Computed values

Within r2SCAN+U, cobalt dioxide (CoO₂) [Ia3̄] is found to have a unit cell volume of 744.0 Å³ and a number of atoms in the cell of 48.
Cr₂ZrTi₂CP₄ [Imm2] was studied in GGA-PBEsol, where its volume of the conventional unit cell (20 atoms) equals 276.4 Å³ and its volume per atom equals 13.82 Å³.
ScBN₂ [R3m] was studied in r²SCAN, where its unit cell volume (hexagonal axes) equals 120.6 Å³ and its number of formula units Z equals 3.
Within LDA, Ni₂NBr [P4̄m2] is found to have a unit-cell volume (Z = 1) of 56.48 Å³.
ZrSbAs [Pnnm] was studied in r2SCAN+rVV10, where its cell volume V equals 527.8 Å³ and its number of formula units Z equals 8.
HfTiGe₂Si₂ [F222] was studied in r2SCAN+rVV10, where its cell volume equals 378.3 Å³ and its number of atoms in the cell equals 24.
Ru₂Ni [P3̄m1] was studied in GGA-PBEsol, where its volume of the conventional unit cell equals 37.67 Å³ and its number of atoms in the cell equals 3.
daubréelite (iron chromium sulfide) was studied in GGA-PBE, where its conventional cell volume (Z = 8) equals 969.4 Å³.
Within r²SCAN, Sn5GeN8 [R-3m] is found to have a unit-cell volume (hexagonal axes) of 532.9 Å³, a number of formula units Z of 3 and a volume per atom of 12.69 Å³.
Within r²SCAN, tungsten mononitride (WN) [P6₃/mmc] is found to have a volume of the conventional unit cell of 81.09 Å³ and a number of formula units Z of 4.
Within PET-OMat-S (machine-learned potential), LaInSi [P63/mmc] is found to have a unit cell volume (Z = 2) of 153.1 Å³ and a volume per atom of 25.52 Å³.
Within GGA-PBEsol, CaZr₂Ru₂ [I4/mmm] is found to have a cell volume V of 214.3 Å³ and a number of atoms in the cell of 10.
MgSc2CSb [P4/mmm] was studied in BEEF-vdW, where its volume of the unit cell (Z = 1) equals 91.17 Å³.
SnBiSbTe [R3m] was studied in r2SCAN+rVV10, where its volume of the unit cell (hexagonal axes, Z = 3) equals 391.2 Å³ and its volume per atom equals 32.60 Å³.
Within r²SCAN, LaPtGe [Fdd2] is found to have a volume of the conventional unit cell (Z = 8) of 553.4 Å³.
HgZn₃S₃Se [P3m1] was studied in PET-OMAD-S (machine-learned potential), where its unit cell volume equals 171.4 Å³, its number of formula units Z equals 1 and its volume per atom equals 21.42 Å³.
Within r2SCAN+U+rVV10, Rb₆Mn₃Cl₁₄ [P3] is found to have a unit cell volume of 728.6 Å³ and a number of atoms in the cell of 23.
Within HSE06, monocalcium aluminate (CaAl₂O₄) [P2₁/m] is found to have a unit-cell volume of 144.8 Å³ and a number of atoms in the cell of 14.
Within r²SCAN, hexagonal close-packed lithium is found to have a unit-cell volume (2 atoms) of 42.01 Å³ and a volume per atom of 21.01 Å³.
spinel cobalt rhodite was studied in r2SCAN+U, where its volume of the conventional unit cell equals 620.5 Å³ and its number of formula units Z equals 8.
SRO (SrRuO₃) [P6̄m2] was studied in r²SCAN, where its unit cell volume equals 132.5 Å³ and its number of atoms in the cell equals 10.
Zr₃CoNi₂Al₃ [P6̄2m] was studied in BLYP, where its unit cell volume (Z = 1) equals 148.9 Å³.
VTiSi2C4 [P3m1] was studied in GGA-PBEsol, where its unit cell volume (Z = 1) equals 89.34 Å³.
Al₄Ni₃Ag [P4̄m2] was studied in MACE-MPA-0 (machine-learned potential), where its unit cell volume (8 atoms) equals 108.0 Å³ and its volume per atom equals 13.50 Å³.
Hg4Zn2Se3Te3 [Pm] was studied in GGA-PBE, where its volume of the unit cell (12 atoms) equals 378.3 Å³ and its volume per atom equals 31.52 Å³.
Pd₃As [I4̄] was studied in B3LYP, where its volume of the conventional unit cell equals 516.8 Å³ and its number of atoms in the cell equals 32.
Within r²SCAN, Ca₈Cu₂Au [Cm] is found to have a cell volume (Z = 2) of 712.1 Å³.
Within GGA-PBEsol, HfTiTe₄ [Imm2] is found to have a volume of the conventional unit cell (12 atoms) of 334.7 Å³.
GaBP2 [Pmc21] was studied in r²SCAN, where its unit-cell volume (Z = 2) equals 124.7 Å³.
NaGdCu₂F₈ [I422] was studied in r2SCAN+U, where its unit cell volume equals 300.2 Å³ and its number of atoms in the cell equals 24.
Within GFN1-xTB (tight binding), AlB₄N₅ [R3m] is found to have a unit-cell volume (hexagonal axes, 30 atoms) of 208.0 Å³.
Tm₁₁Ir₄In₉ [Cmmm] was studied in r²SCAN, where its unit-cell volume equals 1116 Å³ and its number of atoms in the cell equals 48.